Calculated properties

Fm-3m MgO(100) on 4H SiC(10-10) was studied in r2SCAN+rVV10 with HSE06 band edges, where its valence band offset E<sub>v</sub>(MgO) − E<sub>v</sub>(SiC) equals -1.83 eV and its conduction band offset E<sub>c</sub>(MgO) − E<sub>c</sub>(SiC) equals 1.72 eV.

Within r2SCAN, Ho<sub>2</sub>CoGe<sub>2</sub> (space group C2/m) is found to have a shear modulus of elasticity of 62.5 GPa, an E-modulus of 155 GPa, a lateral contraction ratio ν of 0.24, a ρ<sub>calc</sub> of 9.17 g/cm^3, a bulk modulus of elasticity of 98.7 GPa and an A^U of 0.10.

Within r2SCAN + SOC, electrons in Sn<sub>2</sub>O<sub>3</sub> (space group R-3) is found to have a S (900 K, doping 1e+18 cm⁻³) of -794 μV K⁻¹, a S (900 K, doping 1e+19 cm⁻³) of -596 μV K⁻¹, a S (900 K, doping 1e+20 cm⁻³) of -397 μV K⁻¹ and a S (900 K, doping 1e+21 cm⁻³) of -199 μV K⁻¹.

Ag2Ni2AsO6 (space group C2/m) was studied in r2SCAN+U, where its per-atom electron population of the occupied Ag(4d) states equals 9.7, its band center ε_4d − E<sub>F</sub> of occupied Ag states equals -2.98 eV, its per-atom electron population of the occupied Ni(3d) states equals 8.2, its band center ε_3d − E<sub>F</sub> of occupied Ni states equals -2.99 eV, its per-atom electron population of the occupied As(4s) states equals 0.7 and its band center ε_4s − E<sub>F</sub> of occupied As states equals -9.93 eV.

Within r2SCAN, Sr<sub>2</sub>ZnGe<sub>3</sub> (space group P6<sub>3</sub>/mmc) is found to have a ratio of absorption cross-section to particle volume for a small sphere suspended in water at wavelengths of 400 to 700 nm of 11 μm²/μm³ and a ratio of absorption cross-section to particle volume for a small sphere suspended in water at wavelengths of 700 to 1350 nm of 2.2 μm²/μm³.

Tl<sub>2</sub>ZnI<sub>4</sub> (space group P2<sub>1</sub>) was studied in r2SCAN+rVV10, where its ⟨q<sub>Bader</sub>⟩(Tl) equals 0.62 e, its ⟨q<sub>Bader</sub>⟩(Zn) equals 0.80 e and its ⟨q<sub>Bader</sub>⟩(I) equals -0.51 e.

ScGa6AlN8 (space group P-42m) was studied in r2SCAN, where its frequency of the lowest Γ-point optical mode (negative values denote imaginary frequencies) equals 141.5 cm-1, its directionally averaged lattice thermal conductivity κ<sub>L</sub> at 300 K equals 75.37 W/mK, its lattice contribution to the thermal conductivity normal to the c axis at 300 K equals 78.05 W/mK, its c-axis κ<sub>lat</sub> at 300 K equals 70.01 W/mK and its isotropic average of the lattice thermal conductivity tensor at 300 K in the absence of isotopic disorder equals 80.07 W/mK.

GeN (space group Pnnm) was studied in PBEsol, where its frequency of the lowest Γ-point optical mode (negative values denote imaginary frequencies) equals 66.98 cm-1.

Within r2SCAN, CuCoGeS<sub>4</sub> (space group Imma) is found to have a per-atom electron population of the occupied Ge(4p) states of 2.2, a per-atom electron population of the occupied S(3p) states of 4.6 and a band center ε_3p − E<sub>VBM</sub> of occupied S states of -3.84 eV.

Within r2SCAN, TaCu3Zn2 (space group P4/mmm) is found to have a ΔE<sub>f</sub> of 0.0 eV/atom.

Ni<sub>9</sub>GaB<sub>8</sub> (space group Cmcm) was studied in r2SCAN, where its volume equals 8 Å³ per atom.

NbMn<sub>4</sub>Pt<sub>15</sub> (space group P4/mmm) was studied in r2SCAN + SOC, where its MAE density equals -0.57 MJ/m³, its MAE equals -0.27 meV per magnetic atom and its magnetic polarization J (spin only) equals 0.73 T.

Within r2SCAN, CaIrInGa (space group Cmc2<sub>1</sub>) is found to have an EFG tensor eigenvalue V<sub>zz</sub> for Ca of -3.34 ×10²¹ V/m², an asymmetry parameter of the electric field gradient at Ca of 0.93, an absolute value of the nuclear quadrupole coupling constant of calcium of 3.29 MHz, a max. NQR freq. (Ca) of 0.641 MHz, an EFG tensor eigenvalue V<sub>zz</sub> for In of 9.88 ×10²¹ V/m² and an asymmetry parameter of the electric field gradient at In of 0.11.

Within r2SCAN, Be<sub>2</sub>GeSiAs<sub>4</sub> (space group I-4) is found to have an ε<sub>s</sub> of 11.

Within HSE06, Ca<sub>2</sub>ZrSnO<sub>6</sub> (space group R3) is found to have a theoretical E<sub>g</sub> (direct) of 6.01 eV, a theoretical electronic band gap E<sub>g</sub> with SOC included of 5.99 eV and a theoretical spin-orbit-corrected direct band-gap energy of 6.02 eV.

Ba<sub>2</sub>Sr<sub>2</sub>SbBiO (space group Cm) (2 + 2 superlattice) was studied in PBEsol, where its ΔE<sub>f</sub> equals -1.6 eV/atom.

Within r2SCAN+rVV10 with HSE06 band edges, cubic Mg<sub>2</sub>Ge(111) deposited on rhombohedral InGaZnO<sub>4</sub>(11-20) is found to have a valence band offset E<sub>v</sub>(Mg<sub>2</sub>Ge) − E<sub>v</sub>(InGaZnO<sub>4</sub>) of 3.04 eV and a conduction band offset E<sub>c</sub>(Mg<sub>2</sub>Ge) − E<sub>c</sub>(InGaZnO<sub>4</sub>) of 0.472 eV.

BaCeCuTe<sub>3</sub> (space group Cmcm) was studied in r2SCAN+rVV10, where its energy above the convex hull equals 0.0 meV/atom, its atomisation energy per atom equals 4.52 eV/atom, its ρ<sub>calc</sub> equals 6.14 g/cm^3 and its SOC-corrected formation energy equals -1.472 eV/atom.

Within r2SCAN, antiperovskite Fe<sub>3</sub>RhN (space group Pm-3m) is found to have a per-atom electron population of the occupied Fe(3d) states of 6.5, a band center ε_3d − E<sub>F</sub> of occupied Fe states of -3.26 eV, a per-atom electron population of the occupied Rh(4d) states of 8.5, a band center ε_4d − E<sub>F</sub> of occupied Rh states of -2.47 eV, a per-atom electron population of the occupied N(2p) states of 4.4 and a band center ε_2p − E<sub>F</sub> of occupied N states of -6.64 eV.

Within HSE06, holes trapped by the film itself in a-W<sub>0.25</sub>O<sub>0.75</sub> (remark: this method failed its lab check; a learned potential made the glass) is found to have a std. dev. of the +2/+1 charge transition level (above VBM, over sites) of 0.32 eV, a std. dev. of the +1/0 charge transition level (above VBM, over sites) of 0.10 eV and a std. dev. of the +2/0 charge transition level (above VBM, over sites) of 0.19 eV.

Within r2SCAN+rVV10, Sr<sub>3</sub>GeS<sub>4</sub> (space group Pmn2<sub>1</sub>) is found to have a P<sub>sp</sub> of 17.1 μC/cm2, a ferroelectric switching barrier (upper bound) of 26.2 meV/atom, a polar well depth ΔE per atom (upper bound) of 26.2 meV/atom, an upper bound on the ideal switching field of 15.7 MV/cm and an energy of the nonpolar reference structure relative to the polar phase of 26.2 meV/atom.

The (11-20) facet of InGa<sub>2</sub>AlP<sub>4</sub> (space group P3m1) (7.8 Å film) was studied in PET-OMat-S+D3(BJ) (machine-learned potential), where its surface formation energy equals 0.9 J m⁻².

Within r2SCAN, Mn<sub>5</sub>Fe<sub>2</sub> (space group C2/c) is found to have a density of states at the Fermi energy of 0.54 per eV per atom.

HfZrP<sub>2</sub> (space group P-6m2) was studied in r2SCAN, where its nearest-neighbour Hf–P distance equals 2.56 Å and its nearest-neighbour Zr–P distance equals 2.59 Å.

Within r2SCAN, TiPd<sub>4</sub>Al<sub>3</sub> (space group R-3m) is found to have a plasma frequency ω<sub>p</sub> of 3.48 eV, a v<sub>F</sub>,rms of 3.58 ×10⁵ m/s, an interconnect figure of merit ρλ of 16.9 ×10⁻¹⁶ Ω m², a min. plasma freq. of 3.37 eV, a Drude plasma energy (maximum over directions) of 3.54 eV and a ρλ along the most favorable axis of 16.4 ×10⁻¹⁶ Ω m².

a film of Ni(111) on Sr-terminated SrSnO<sub>3</sub>(010) was studied in r2SCAN+rVV10, where its film–substrate separation equals 2.41 Å.

Fe<sub>4</sub>NiRh<sub>3</sub> (space group I4/mmm) was studied in r2SCAN + SOC, where its magnetic polarization J (spin only) equals 1.87 T.

Within HSE06, Ca<sub>2</sub>YS<sub>3</sub> (space group P-3m1) (+1.5% uniaxial strain along [0001]) is found to have a volume of 22 Å³ per atom.

The aluminum-fluorine pair (AlZn–FO) in ZnO was studied in HSE06, where its E<sub>b</sub> for Fermi energy at the valence band edge (isolated defects minus complex) equals -0.80 eV, its E<sub>b</sub> for Fermi energy at mid-gap (isolated defects minus complex) equals -0.80 eV, its E<sub>b</sub> for Fermi energy at the conduction band edge (isolated defects minus complex) equals -0.80 eV and its E<sub>b</sub> for neutral defects (isolated defects minus complex) equals -0.80 eV.

V2Se3Te (space group P-6m2) was studied in r2SCAN+rVV10, where its ΔE<sub>f</sub> equals -0.7 eV/atom.

Electrons in Ag<sub>2</sub>AlBS<sub>4</sub> (space group I-4) was studied in HSE06 + SOC, where its S (900 K, doping 1e+18 cm⁻³) equals -526 μV K⁻¹, its S (900 K, doping 1e+19 cm⁻³) equals -333 μV K⁻¹ and its S (900 K, doping 1e+20 cm⁻³) equals -172 μV K⁻¹.

LiYbO<sub>2</sub> (space group R-3m) was studied in HSE06 (remark: 4f levels left out), where its theoretical band-gap energy equals 6.3 eV.